DFT results

Compound & Symmetry & Functional & Result \\
\hline
HfZr2Rh & P4/mmm & r2SCAN meta-GGA & electric field gradient V_zz at Hf 18.6 ×10²¹ V/m²; EFG asymmetry parameter η at the Hf site 0.00; Hf quadrupolar coupling constant C_Q (absolute value) 1518 MHz; highest-frequency Hf NQR line 325 MHz; electric field gradient V_zz at Zr 1.12 ×10²¹ V/m²; EFG asymmetry parameter η at the Zr site 0.00 \\
Sr2ScMoO6 & C2/m & r2SCAN+U & B_0 161 GPa \\
Co2Fe5Mn & Pmmm, orthorhombic & vdW-DF2 & computed E_gap 0.00 eV \\
CoFe2Si & Pmmm, orthorhombic & r2SCAN meta-GGA & Co local moment 1.25 μB; Si local moment -0.10 μB \\